trigonal Al$_{2}$Co$_{2}$Na$_{2}$O$_{7}$ in P-31m, no. 162 by DFT (r2SCAN) -> ρ 4.14 g cm⁻³, energy above the convex hull of competing phases 85 meV atom⁻¹, E$_{coh}$ 5.14 eV atom⁻¹
hexagonal platinum monogermanide in P6$_{3}$/mmc, no. 194 by DFT (r2SCAN) -> ρ 12.98 g cm⁻³, energy above the convex hull of competing phases 33 meV atom⁻¹, E$_{coh}$ 5.22 eV atom⁻¹, density of states at the Fermi level 0.41 per eV per atom
monoclinic NiRhO$_{5}$As in C2/c, no. 15 by DFT (r2SCAN) -> ρ 5.59 g cm⁻³, energy above the convex hull of competing phases 46 meV atom⁻¹, E$_{coh}$ 4.53 eV atom⁻¹
cubic PbRh$_{2}$Sr in Fm-3m, no. 225 by DFT (r2SCAN) -> ρ 10.47 g cm⁻³, energy above the convex hull of competing phases 226 meV atom⁻¹, E$_{coh}$ 4.04 eV atom⁻¹, density of states at the Fermi level 0.49 per eV per atom
LiYAu2 in Fm-3m by DFT (r2SCAN) -> ρ 10.21 g cm⁻³, energy above the convex hull of competing phases 45 meV atom⁻¹, E$_{coh}$ 3.87 eV atom⁻¹, density of states at the Fermi level 0.62 per eV per atom
rock-salt CaTe in Fm-3m, -1% biaxial strain in the (001) plane by DFT (PBEsol) -> ρ 4.549 g cm⁻³, average nearest-neighbour interatomic distance 3.114 Å, d$_{min}$(Te–first shell) 3.114 Å, maximum first-shell bond length around tellurium 3.155 Å, lattice strain Δd/d$_{0}$ of the (001) planes 0.294 % [experimental value: unstrained CaTe (B1, Fm-3m): density = 4.33 g/cm³]
NaLi2CoF6 in R3 by r²SCAN+U -> ρ 3.27 g cm⁻³, energy above the convex hull of competing phases 22 meV atom⁻¹
PtAg3 in Pmmm by DFT (PBEsol) -> ρ 13.37 g cm⁻³, average nearest-neighbour interatomic distance 2.804 Å, unit-cell parameter a 2.815 Å, unit cell dimension b 4.040 Å, lattice parameter c 5.666 Å, average nearest-neighbor distance at the 12-coordinate Ag site 2.837 Å